Crystal & Method & Remark & Dielectric film density [g/cm^3] & Insulator's high-frequency relative permittivity ε$_{∞}$ \\
\hline
a-B$_{0.5}$Si$_{0.5}$O$_{0.7}$N$_{0.7}$/gallium nitride stack & r2SCAN & a learned potential made the glass & 2.178 & 2.746 \\